Calculated properties

| Compound | Space group | System | Theory | Result |
|---|---|---|---|---|
| Rb2SrP2O7 | C2/c | - | r2SCAN | stiffness matrix element C46 1.7 GPa |
| MnFe2 | C2/m | - | r2SCAN | bulk modulus 111 GPa |
| YZr3Ir2 | Pmc21 | - | r2SCAN | real part of the relative permittivity at 633 nm 5.2; imaginary permittivity ε″ at 633 nm 19 |
| orthorhombic ZnSiN2 | - | - | r2SCAN | rms displacement of N along the a axis at 298 K 0.060 Å; rms displacement of N along the b axis at 298 K 0.059 Å; 298 K rms displacement ⟨u_c²⟩^(1/2) of nitrogen atoms 0.059 Å |
| Ag2HgI3Br | Cm | - | r2SCAN+rVV10 | silver 4d occupation number per atom 9.9; barycentre of the filled part of the Ag 4d band referenced to the valence band edge Ev -2.68 eV; mercury 5d occupation number per atom 10; barycentre of the filled part of the Hg 5d band referenced to the valence band edge Ev -6.48 eV; iodine 5p occupation number per atom 5.4; barycentre of the filled part of the I 5p band referenced to the valence band edge Ev -2.11 eV |
| tetragonal AgTaF6(102)/cubic BAs(110) | - | - | r2SCAN+rVV10 | work of separation 0.74 J m⁻²; shortest interatomic distance across the interface 1.47 Å; interface dipole potential step ΔV 0.80 eV |
| WGe2 | Pnma | - | r2SCAN | intraband plasma frequency 1.63 eV; rms Fermi velocity ⟨v_F²⟩^(1/2) 3.77 ×10⁵ m/s; bulk resistivity × electron mean free path 73.6 ×10⁻¹⁶ Ω m²; minimum plasma frequency 1.47 eV; largest principal value of ωp 1.81 eV; ρ × λ (best axis) 58.8 ×10⁻¹⁶ Ω m² |
| TaMnFeAl | F-43m | - | r2SCAN with spin–orbit coupling | spin magnetisation 0.99 T |
| KAg3F6 | Cmmm | - | r2SCAN+D3(BJ) | electronic DOS in a window of about ±0.2 eV centered on the Fermi energy 0.442 states/eV per atom |
| In3Al2P3Sb2 | R3m | [11-20]–[0001] shear strain: +1.5% | PBEsol | lowest Γ-point phonon frequency excluding acoustic modes (imaginary reported as negative) 28.04 cm^-1 |
| NiPd2Te4 | C2/m | - | r2SCAN | real part of the relative permittivity at 633 nm -12; imaginary permittivity ε″ at 633 nm 16 |
| AgHfO(PO4) | C2/c | (11-1) surface plane, Ag-terminated, with 2 O beneath, from the bulk band edges | r2SCAN | surface electron affinity 3.6 eV |